| compound | space group | case | method | result |
|---|---|---|---|---|
| Al2PAs | Pmn21 | (100)-oriented surface, t_film = 9.8 Å | DFT-HSE06 | calculated minimum direct band gap 2.581 eV |
| Ba3Ca | Immm | - | DFT-r2SCAN | formation energy from the elements 0.00 eV per atom |